First-principles data

According to r²SCAN+rVV10, R-3m Sr3V2O8(01-12) covered by Ibam V6Si5(110) (remark: this method failed a lab check: work of separation) has a work of separation W_sep of 0.99 J m-2.
According to r²SCAN+rVV10, Cmcm Ta3N5(110) covered by Cmc2_1 Bi2SiO5(100) has a work of separation W_sep of 1.86 J m-2, a shortest film–substrate distance of 2.03 angstrom and an interface dipole Δ of -0.750 eV.
At the r²SCAN+rVV10 level, Fd-3m Si(110) covered by Fm-3m Ar(100), coincidence cell 3 shows a work of separation W_sep of 0.108 J m-2, a shortest film–substrate distance of 3.96 angstrom and an interface dipole Δ of -0.126 eV.
At the r²SCAN+rVV10 level, the LaAlO3(10−10)/Ir(111) interface (remark: this method failed a lab check: a work of adhesion's change between two substrates) shows a work of separation W_sep of 1.13 J m-2, a work of adhesion (capped at twice the metal surface energy) of 1.13 J m-2 and a contact angle θ of 128 deg.
At the r²SCAN+rVV10 level, P6_3/mmc Al5C3N(0001) covered by P6_3/mmc Ti2AlN(0001) (remark: this method failed a lab check: work of separation) shows a work of separation W_sep of 2.11 J m-2.
According to r²SCAN+rVV10, P4_2/nmc HgI2(001) covered by Pm-3m CuAu3(100) (remark: this method failed a lab check: work of separation) has a work of separation W_sep of 0.776 J m-2.
At the r²SCAN+rVV10 level, R-3m PtCoO2(0001) on Pm-3m FeNi3(111) shows a work of separation W_sep of 5.71 J m-2 and a shortest film–substrate distance of 2.36 angstrom.
At the r²SCAN+rVV10 level, Ba(110) on YB-ended YB2(11−21) (aluminium diboride structure) shows a work of separation W_sep of 1.74 J m-2, a work of adhesion (capped at twice the metal surface energy) of 0.80 J m-2, a contact angle θ of 0 deg and an equilibrium interfacial distance d0 of 2.06 angstrom.
At the r²SCAN+rVV10 level, Amm2 KNbO3(010) covered by Fd-3m Mg2GeO4(110) shows a work of separation W_sep of 2.98 J m-2, a shortest film–substrate distance of 1.79 angstrom and an interface dipole Δ of 0.993 eV.
According to r²SCAN+rVV10, F-43m InSb(110) covered by Fm-3m NaI(100) has a work of separation W_sep of 0.255 J m-2, a shortest film–substrate distance of 3.19 angstrom and an interface dipole Δ of -0.569 eV.
According to r²SCAN+rVV10, P6_3/mmc WS2(0001) covered by I4_1/a CaZnF4(101) has a work of separation W_sep of 0.32 J m-2, a shortest film–substrate distance of 2.75 angstrom and an interface dipole Δ of 0.31 eV.
According to r²SCAN+rVV10, P6_3/mmc MoTe2(0001) covered by R-3c Al2O3(0001) has a work of separation W_sep of 0.468 J m-2, a shortest film–substrate distance of 2.94 angstrom and an interface dipole Δ of 0.278 eV.
At the r²SCAN+rVV10 level, I4/mmm TaNi2(001) on Pm-3n Mo3Ge(100) shows a work of separation W_sep of 4.69 J m-2, a shortest film–substrate distance of 2.24 angstrom and a Φ(TaNi2) − Φ(Mo3Ge) of 1.27 eV.
According to r²SCAN+rVV10, P6_3/mmc V2AlC(0001) covered by P6_3/mcm Sc5Si3(0001) has a work of separation W_sep of 4.22 J m-2, a shortest film–substrate distance of 2.47 angstrom and a Φ(Sc5Si3) − Φ(V2AlC) of -0.718 eV.
According to r²SCAN+rVV10, the corundum-type Al2O3(0001)/TiAl(101) interface (remark: this method failed a lab check: a work of adhesion's change between two substrates) has a work of separation W_sep of 1.52 J m-2, a work of adhesion (capped at twice the metal surface energy) of 1.52 J m-2 and a contact angle θ of 105 deg.
At the r²SCAN+rVV10 level, Fm-3m SnTe(100) covered by P4_2/mnm TiO2(100) shows a work of separation W_sep of 0.46 J m-2, a shortest film–substrate distance of 2.43 angstrom and an interface dipole Δ of 0.80 eV.